Compound; Symmetry; Functional; Result
InSiPS2; P2_1/m; r²SCAN+rVV10; average volume per atom 23.3 Å³/atom
Ti3Mn5Ca5Sr3O24; P1; HSE06; maximum absolute site-projected moment within Mn spheres 2.58 μB